Compound, Space group, Method, Resistivity of a square wire of width 8 nm at 300 K [uOhm cm]
Dy2MgGe2, "P4/mbm, #127", GGA-PBEsol, 49.2
Zr5In3B, "P63/mcm, #193", GGA-PBEsol, 39.2
Li3Cd, "I4/mmm, #139", GGA-PBEsol, 21.0
Y2AsS, "R-3m, #166", GGA-PBEsol, 37.4
HfZrO, "P31m, #157", GGA-PBEsol, 38.6